DFT results

Compound & Symmetry & Functional & Remark & Result \\
\hline
Ga$_{2}$Te$_{5}$ & No. 36 & r²SCAN + SOC & The undoped crystal's own electrons and holes change the coefficient by 10 μV/K or more up to 10¹⁹ per cm³ at 900 K, and the second set's often at heavier doping and lower temperature too. Those values hang on the gap, and on giving electrons and holes the same relaxation time. r2SCAN usually makes a gap too narrow & ratio of electrical conductivity to relaxation time at 600 K without doping 0.0026 ×10¹⁸ per Ω m s; ratio of electrical conductivity to relaxation time at 900 K without doping 0.076 ×10¹⁸ per Ω m s \\
CuInTeS & No. 24 & r²SCAN + SOC & The undoped crystal's own electrons and holes change the coefficient by 10 μV/K or more up to 10¹⁸ per cm³ at 300 K, up to 10¹⁹ at 600 K and up to 10²⁰ at 900 K, and the second set's often at heavier doping and lower temperature too. Those values, of which some even have their sign reversed, hang on the gap, and on giving electrons and holes the same relaxation time. r2SCAN usually makes a gap too narrow. HSE06 gives these bands a gap of 0.71 eV & ratio of electrical conductivity to relaxation time at 300 K without doping 0.041 ×10¹⁸ per Ω m s; ratio of electrical conductivity to relaxation time at 600 K without doping 0.48 ×10¹⁸ per Ω m s; ratio of electrical conductivity to relaxation time at 900 K without doping 1.4 ×10¹⁸ per Ω m s \\
Cd$_{2}$Sn$_{2}$As$_{3}$P & No. 5 & HSE06 + SOC & - & ratio of electrical conductivity to relaxation time at 300 K without doping 4.6e-05 ×10¹⁸ per Ω m s; ratio of electrical conductivity to relaxation time at 600 K without doping 0.019 ×10¹⁸ per Ω m s; ratio of electrical conductivity to relaxation time at 900 K without doping 0.18 ×10¹⁸ per Ω m s \\
Sr$_{2}$RhTaO$_{6}$ & No. 87 & r²SCAN + SOC & The undoped crystal's own electrons and holes change the coefficient by 10 μV/K or more up to 10¹⁸ per cm³ at 900 K, and the second set's often at heavier doping and lower temperature too. Those values hang on the gap, and on giving electrons and holes the same relaxation time. r2SCAN usually makes a gap too narrow. HSE06 gives these bands a gap of 2.99 eV & ratio of electrical conductivity to relaxation time at 900 K without doping 0.0025 ×10¹⁸ per Ω m s \\
Cu2ZnSiTe3S & Cm & HSE06 + SOC & - & ratio of electrical conductivity to relaxation time at 600 K without doping 0.00014 ×10¹⁸ per Ω m s; ratio of electrical conductivity to relaxation time at 900 K without doping 0.0079 ×10¹⁸ per Ω m s \\
MgIn$_{2}$SnAs$_{4}$ & No. 121 & HSE06 + SOC & - & intrinsic a-axis conductivity per unit relaxation time (σ$_{a}$/τ) at T = 600 K 0.00085 ×10¹⁸ per Ω m s; intrinsic a-axis conductivity per unit relaxation time (σ$_{a}$/τ) at T = 900 K 0.025 ×10¹⁸ per Ω m s; intrinsic c-axis conductivity per unit relaxation time (σ$_{c}$/τ) at T = 600 K 0.00081 ×10¹⁸ per Ω m s; intrinsic c-axis conductivity per unit relaxation time (σ$_{c}$/τ) at T = 900 K 0.024 ×10¹⁸ per Ω m s \\